Calculated properties

compound; space group; functional; calculated band gap with spin-orbit coupling [eV]
Pb2Hf2Ge11O30; P-31m; HSE06; 2.70
Hf₃Zr₃GaBi₂; No. 189; r2SCAN; 0.00
Sc₂PdPt; No. 225; r2SCAN; 0.00
Al₃₅SbB₁₂N₄₈; No. 1; HSE06; 3.12